Computed values

With vdW-DF3-opt1, we obtain for the (110) surface plane of MoRu2Al intermetallic (P4/mmm) (4.2-Å-thick slab) a work function of 4.94 eV.

With r2SCAN, we obtain for VMnRuIr intermetallic (F-43m) a ⟨V_Bader⟩(V) of 9.0 Å3, a ⟨V_Bader⟩(Mn) of 9.7 Å3, a ⟨V_Bader⟩(Ru) of 16.5 Å3 and a ⟨V_Bader⟩(Ir) of 19.5 Å3.